Compound & Space group & Case & Method & Conduction band minimum below the vacuum level [eV] & observed \\
\hline
ceria (CeO$_2$) & Fm-3m & (331) face, O termination above Ce, from the bulk band edges & hybrid DFT (HSE06) & 3.05 & CeO2 (Fm-3m): surface electron affinity 4 eV (from conduction band minimum versus vacuum) \\
ZnSeO4·H2O & C2/c & (011) surface, ending in O (out of 3 O) over 2 O (out of 3 O) and SeH, from the bulk band edges & DFT (r2SCAN) & 4.66 & - \\
CsRb4Br5 & I4/mmm & (110) surface, 3.5 Å film & hybrid DFT (HSE06) & 1.26 & - \\
RuIn3 & P42/mnm & (001) surface, ending in half a plane of In over RuIn, from the bulk band edges & DFT (r2SCAN) & 4.06 & - \\
HfMnCa$_2$O$_6$ & P2$_1$/c & (10-1) face, O termination above O and O, from the bulk band edges & r²SCAN+U & 3.91 & - \\
In$_2$CuAgS$_4$ & I-4 & (101) face, Cu termination above S, from the bulk band edges & DFT (r2SCAN) & 5.08 & - \\
AlGa$_3$Cu$_4$Se$_8$ & P1 & (112) face, Cu$_2$Ga$_2$Se$_4$ termination above Cu$_2$GaAlSe$_4$, from the bulk band edges & DFT (r2SCAN) & 4.34 & - \\
Cd$_2$HgS$_3$ & Cc & (010) face, HgCdS$_2$ termination above Cd$_2$S$_2$, from the bulk band edges & hybrid DFT (HSE06) & 5.06 & - \\
orthorhombic BaF$_2$ & - & (100) face, F termination above F and 2 Ba, from the bulk band edges & hybrid DFT (HSE06) & -0.22 & - \\
Be$_{2}$HgZnSe$_{4}$ & Cm & (0 1 0) slab, 7.7 Å thick film & HISS+SOC & 3.47 & - \\
Rb2SrCr2O8 & R-3m & (01-18) surface, ending in 2 O over RbO, from the bulk band edges & DFT (r2SCAN) & 3.36 & - \\
Ba2NbWN5 & Cmc21 & (100) surface, ending in Ba2NbWN5 over Ba2NbWN5, from the bulk band edges & DFT (r2SCAN) & 2.00 & - \\
Ge3O4 & Pbam & (010) surface, 12.5 Å film & DFT-PBEsol & 4.12 & - \\
SnRhS & P2$_1$/c & (100) face, S termination above Rh, from the bulk band edges & DFT (r2SCAN) & 5.00 & - \\
AlInAg$_2$Te$_4$ & I-4 & (101) face, Te termination above Al, Te and In, from the bulk band edges & hybrid DFT (HSE06) & 4.13 & - \\
SnMnZnF$_6$ & P-31c & (10-10) face, Zn (out of ZnMn) termination above a half-occupied layer of F, a half-occupied layer of F, Mn (out of ZnMn) and Sn$_2$F$_4$, from the bulk band edges & hybrid DFT (HSE06) & 2.66 & - \\